First-principles data

Ti3Te2 in I4/mmm by rVV10 → volume of the conventional unit cell (10 atoms) 225.9 Å³